Computed values

Crystal, Space group, Method, Remark, Magnetic moment per formula unit [μB]
MgInPTe, Cc, HSEsol, -, 0.00
CrSe2, P-3m1, r2SCAN+rVV10, -, 2.30
VCo2Si, Fm-3m, PBE, -, 2.98
AuSbO, P21/m, r2SCAN+rVV10, -, 0.00
Co4Ag3Pd, R-3m, PBE, another spin order may be lower, 7.21
Ca5Al6V4O24, I4122, HSE06, -, 0.00
Lu2IrCo, P4/mmm, revTPSS, doubtful: the cell may not be fully relaxed, 0.43
Ti3MnS6, R-3, PBEsol+SOC, -, 2.90